First-principles data

According to r²SCAN, Ni2Rh5Ir2 (P-1) has a total DOS at the Fermi energy calculated with SOC of 1.18 per eV per atom and a cohesive energy including spin-orbit coupling of 5.35 eV per atom.
According to r2SCAN with HSE06 band edges, O_Te in ruthenium ditelluride (Pa-3, No. 205) (remark: further charges may be stable) has a ZPL of the conduction-band-to-defect transition (initial charge state +2) of 0.38 eV, a Franck–Condon relaxation energy on electron trapping by the +2 charge state of 0.21 eV, a mean phonon energy ħω for electron capture at q = +2 of 27 meV, a lower limit of the Huang-Rhys parameter for electron capture at q = +2 of 7.6 and a classical electron capture barrier ΔEb (initial charge +2) of 0.04 eV.
At the r²SCAN level, Fe1 Nb1 V1 (Imma, No. 74) shows a Fermi-level DOS projected onto Nb 4d orbitals (per eV per Nb atom) of 0.75, a Fermi-level DOS projected onto V 3d orbitals (per eV per V atom) of 0.83 and a Fermi-level DOS projected onto Fe 3d orbitals (per eV per Fe atom) of 0.60.
According to HSE, In4 Mn1 Pd5 (P4/mmm, No. 123) (at the lattice parameters of Mg4MnPd5) has a calculated band gap of 0.00 eV.
At the r2SCAN+rVV10 level, Au4 Ba2 Bi3 In1 (P-4m2, No. 115) shows a total DOS at the Fermi energy calculated with SOC of 0.35 per eV per atom.
According to r2SCAN+rVV10 shifted to the HSE06 gap, alpha-cadmium indium selenide has a calculated absorption threshold measured from the band-gap energy of 0.04 eV, an absorption threshold for vertical transitions at α = 10 μm⁻¹ of 3.03 eV, a 589 nm absorption coefficient due to k-conserving transitions of 3.8 per μm and a η_max of an ideal 0.5 μm thick solar cell (direct transitions only) of 24.9 %.
At the PET-OMAD-S (machine-learned potential) level, Ca1 Cu2 Zn3 (P6/mmm, No. 191) shows an E_f of -0.24 eV per atom.
At the r²SCAN level, B2 C1 Rh2 Tb1 (I4/mmm, No. 139) shows a mean atoms-in-molecules (AIM) basin volume for Tb of 15.3 Å³, a mean atoms-in-molecules (AIM) basin volume for Rh of 16.2 Å³, a mean atoms-in-molecules (AIM) basin volume for B of 5.4 Å³ and a mean atoms-in-molecules (AIM) basin volume for C of 14.9 Å³.
According to BLYP, Ba2Nb5O9 (P4/mmm) (+2.25% biaxial strain in the (100) plane) has a near-Fermi-level density of states (DOS, window half-width ≈ 0.4 eV) of 0.218 states/eV per atom.
At the Boltzmann equation in r2SCAN+rVV10 level, zinc sulfide (P6_222, No. 180) shows a relative coherence contribution to the lattice thermal conductivity at 300 K (BTE, r2SCAN) of 3.06 %, a κph anisotropy ratio (max/min, 300 K, r2SCAN-BTE) of 1.10, a lowest directional κL at 300 K (r2SCAN, phonon BTE) of 7.35 W/mK, a mean phonon Γ/ω at 300 K (r2SCAN BTE) of 2.71 % and a BTE-calculated mean phonon thermal conductivity κph at 300 K using the r²SCAN functional of 7.84 W/mK. As measured, ZnS (zincblende, F-43m) has a thermal conductivity of 26.4 W/(m K) (273 K, mineral).
At the r²SCAN level, Cs2 Nd1 Np1 O6 (Fm-3m, No. 225) shows an E_f of -2.76 eV per atom.
According to HSE, Sc_Hf-Sr_Hf in polar orthorhombic hafnium oxide (Pca2_1, No. 29) (remark: the host may rearrange around Sc_Hf–Sr_Hf(+1); the host may rearrange around Sr_Hf(+1)) has a binding energy Eb ((Sc_Hf–Sr_Hf)^{+} from Sc_Hf^{0} + Sr_Hf^{+}, energy cost of separating the pair) of 0.71 eV.